CsClI<sub>6</sub> (R-3m, no. 166)
functional: GGA-PBEsol
cell volume (hexagonal axes): 1059 Å³
number of atoms in the cell: 24

PrCoAl4 (Pmma, no. 51)
functional: GGA-PBE
cell volume (12 atoms): 215.3 Å³

In<sub>2</sub>PSb (P-4m2, no. 115)
functional: GGA-PBE
cell volume (8 atoms): 247.3 Å³

Cs<sub>3</sub>GeSe<sub>3</sub> (C2/m, no. 12)
functional: r²SCAN
cell volume (Z = 8): 2215 Å³

LiPdZr<sub>4</sub> (P4/mmm, no. 123)
functional: optB88-vdW
cell volume: 122.7 Å³
number of atoms in the cell: 6

Heusler Ga<sub>2</sub>RhLi
functional: r²SCAN
cell volume: 216.8 Å³
number of formula units Z: 4
volume per atom: 13.55 Å³

GeBi<sub>2</sub>Te<sub>4</sub> (I-4m2, no. 119)
functional: r²SCAN
cell volume: 470.5 Å³
number of atoms in the cell: 14

HfO2 (Pbca)
functional: r²SCAN
cell volume (24 atoms): 313.2 Å³

ZnSc<sub>3</sub>N (R-3c, no. 167)
functional: MACE-MPA-0 (machine-learned potential)
cell volume (hexagonal axes, Z = 6): 506.8 Å³

Cu<sub>2</sub>LuSi<sub>2</sub> (I4/mmm, no. 139)
functional: r²SCAN
cell volume: 150.3 Å³
number of atoms in the cell: 10

PtAgBi2 (P-3m1)
functional: r²SCAN
cell volume: 98.13 Å³
number of atoms in the cell: 4

SnInS<sub>3</sub> (P-31m, no. 162)
functional: rVV10
cell volume (10 atoms): 253.8 Å³

NiCoHfSi<sub>2</sub> (I-4m2, no. 119)
functional: GGA-PBEsol
cell volume: 131.0 Å³
number of atoms in the cell: 10

K2Cd3Pb (P63/mmc)
functional: GGA-PBE
cell volume (Z = 2): 383.0 Å³

VHfO<sub>4</sub> (Cmmm, no. 65)
functional: GGA-PBE
cell volume (Z = 2): 136.6 Å³
volume per atom: 11.38 Å³

Sn<sub>3</sub>S<sub>2</sub>Te<sub>4</sub> (P3m1, no. 156)
functional: rev-vdW-DF2
cell volume (9 atoms): 255.0 Å³
volume per atom: 28.34 Å³